First-principles data

With r2SCAN meta-GGA, we obtain for CaNi2O4 (Cmcm, #63) a ρ of 5.35 g/cm³, an E_compound − E_competing phases of 48 meV atom⁻¹, a cohesive energy (E_coh) of 4.93 eV atom⁻¹ and a N(EF) of 0.18 per eV per atom.
With r2SCAN meta-GGA, we obtain for langasite-type CTGS a ρ of 4.63 g/cm³, an E_compound − E_competing phases of 5 meV atom⁻¹ and a cohesive energy (E_coh) of 6.00 eV atom⁻¹. When it is measured, the density is 4.63 g/cm³ (langasite type, single crystal, 298 K).
With r2SCAN meta-GGA, we obtain for Zn6TeS4Se (Cm) a ρ of 4.697 g/cm³, an average nearest-neighbor distance of 2.372 Å, an a-axis length of 6.787 Å, a b-axis length of 11.77 Å, a unit-cell parameter c of 6.436 Å and a cell angle beta (conventional cell) of 90.00 deg.
With r²SCAN+rVV10, we obtain for amorphous Y65Zr19Hf10Ta6 oxide (remark: a learned potential made the glass) a mass density of 5.895 g/cm³, an elastic modulus of 113.899 GPa, a mean coordination of the cations of 6.238, a mean bond length of 2.226 Å and an E_form of -3.757 eV atom⁻¹.
With r²SCAN+rVV10, we obtain for TiB (titanium monoboride) (Cmcm, #63) (ISPIN = 1) a ρ of 4.63 g/cm³, a cohesive energy (E_coh) of 6.51 eV atom⁻¹ and a N(EF) of 0.459 per eV per atom. When TiB (Pnma) is measured, the density is 4.52 g/cm³ and the cohesive energy is 279 kcal/mol, or 6.05 eV per atom (298 K).
With r2SCAN meta-GGA, we obtain for Zn24Cr7UN32 (Cm, #8) a ρ of 5.91 g/cm³, an E_compound − E_competing phases of 33 meV atom⁻¹ and a cohesive energy (E_coh) of 3.69 eV atom⁻¹.
Calculations on AsNO (I2_12_12_1, #24) with HSE06 hybrid DFT yield a ρ of 3.833 g/cm³, an average nearest-neighbor distance of 1.734 Å, an a-axis length of 4.826 Å, a b-axis length of 5.124 Å, a unit-cell parameter c of 7.353 Å and an average nearest-neighbor distance at the 4-coordinate As site of 1.739 Å.
With r2SCAN meta-GGA, we obtain for Ag4TeS5 (I4/m) a ρ of 6.14 g/cm³, an E_compound − E_competing phases of 55 meV atom⁻¹, a cohesive energy (E_coh) of 2.88 eV atom⁻¹ and a N(EF) of 0.42 per eV per atom.
With r²SCAN+rVV10, we obtain for GaSnAsSe glass (atomic ratio Ga:Sn:As:Se = 17:5:7:71) (remark: a learned potential made the glass) a mass density of 4.615 g/cm³, an elastic modulus of 22.161 GPa, a mean coordination number of 2.713, a mean bond length of 2.447 Å and an E_form of -0.277 eV atom⁻¹.
Calculations on CuZn2AlSe4 (I-42m) with r2SCAN meta-GGA yield a ρ of 5.03 g/cm³, an E_compound − E_competing phases of 0 meV atom⁻¹ and a cohesive energy (E_coh) of 3.37 eV atom⁻¹.
With r²SCAN+rVV10, we obtain for Mg2CrBi (Cmcm, #63) a ρ of 5.93 g/cm³, an E_compound − E_competing phases of 70 meV atom⁻¹, a cohesive energy (E_coh) of 2.61 eV atom⁻¹ and a N(EF) of 0.20 per eV per atom.
With r2SCAN meta-GGA, we obtain for Al4HfCSe6 (F-43m, #216) a ρ of 4.32 g/cm³, an E_compound − E_competing phases of 95 meV atom⁻¹ and a cohesive energy (E_coh) of 4.55 eV atom⁻¹.
Calculations on Ti3NbN4 (I4/mmm, #139) with r2SCAN meta-GGA yield a ρ of 6.18 g/cm³, an E_compound − E_competing phases of 55 meV atom⁻¹, a cohesive energy (E_coh) of 6.68 eV atom⁻¹ and a N(EF) of 0.44 per eV per atom.
With r2SCAN meta-GGA, we obtain for CaNi2Al3 (P6/mmm, #191) a ρ of 4.09 g/cm³, a cohesive energy (E_coh) of 4.17 eV atom⁻¹ and a N(EF) of 0.629 per eV per atom.
With r2SCAN meta-GGA, we obtain for MgTe7 (C2) a ρ of 5.29 g/cm³, an E_compound − E_competing phases of 66 meV atom⁻¹ and a cohesive energy (E_coh) of 2.40 eV atom⁻¹.
With r2SCAN meta-GGA, we obtain for KAlSiO4 (I-4, #82) a ρ of 2.44 g/cm³, an E_compound − E_competing phases of 19 meV atom⁻¹ and a cohesive energy (E_coh) of 5.92 eV atom⁻¹. Measurements on KAlSiO4 (kaliophilite, orthorhombic) find a density of 2.6 g/cm³.
Calculations on C5N (R-3c, #167) with r²SCAN+rVV10 yield a ρ of 2.15 g/cm³, an E_compound − E_competing phases of 127 meV atom⁻¹ and a cohesive energy (E_coh) of 7.11 eV atom⁻¹.
Calculations on Sc3HfN4 (Cmmm, #65) with r2SCAN meta-GGA yield a ρ of 6.73 g/cm³, an E_compound − E_competing phases of -4 meV atom⁻¹, a cohesive energy (E_coh) of 6.88 eV atom⁻¹ and a N(EF) of 0.15 per eV per atom.
Calculations on Ga–In–O glass (22.8 at.% Ga, 17.2 at.% In and 60 at.% O) with r²SCAN+rVV10 (remark: a learned potential made the glass) yield a mass density of 6.065 g/cm³, an elastic modulus of 115.342 GPa, a mean coordination of the cations of 5.071, a mean bond length of 2.020 Å and an E_form of -1.916 eV atom⁻¹.
With r²SCAN+rVV10, we obtain for Al–Hf–Y–O glass (19.4 at.% Al, 9.9 at.% Hf, 8.7 at.% Y and 62 at.% O) (remark: a learned potential made the glass) a mass density of 5.51 g/cm³.
With r²SCAN+rVV10, we obtain for Cs3Y2I9 (P6_3/mmc, #194) (remark: elastically unstable) a ρ of 4.48 g/cm³.
Calculations on C3N3F3 (C2/c, #15) with r²SCAN+D4 yield a ρ of 1.86 g/cm³ and an E_compound − E_competing phases of 174 meV atom⁻¹.
With r2SCAN meta-GGA, we obtain for NaTiVO5 (P2_1/c, #14) (ISPIN = 1) a ρ of 3.36 g/cm³ and a cohesive energy (E_coh) of 5.89 eV atom⁻¹.
Calculations on V6CoNi (Pm-3, #200) with r2SCAN meta-GGA yield a ρ of 7.11 g/cm³, an E_compound − E_competing phases of 3 meV atom⁻¹, a cohesive energy (E_coh) of 4.84 eV atom⁻¹ and a N(EF) of 0.98 per eV per atom.